With r²SCAN, we obtain for a (0 1 1)-oriented surface of Ca2RhCuIn intermetallic [Imm2] (top layer Ca, then Rh and, on the other side, top layer Ca, then Cu) an average surface formation energy of 0.95 J/m^2 and a half the trace of the mean surface stress tensor (tensile positive) of 0.6 N/m.
With r²SCAN, we obtain for the (0001) surface of Ti2GeC MAX phase [P63/mmc] (ending in Ti over C and, on the other side, ending in Ge over Ti) an average surface formation energy of 2.63 J/m^2 and a half the trace of the mean surface stress tensor (tensile positive) of 2.0 N/m.
Calculations on the (110) surface of Ag2InBS4 [I-4] (ending in AgBS2 over S and, on the other side, ending in S over AgIn) with r²SCAN yield an average surface formation energy of 0.38 J/m^2 and a half the trace of the mean surface stress tensor (tensile positive) of 0.6 N/m.
With r²SCAN, we obtain for a (0 0 1)-oriented surface of Ti3PtGa2 intermetallic [P4/mmm] (top layer Ti, then Pt and, on the other side, top layer Ga, then Ti and Ga) an average surface formation energy of 2.25 J/m^2 and a half the trace of the mean surface stress tensor (tensile positive) of -0.4 N/m.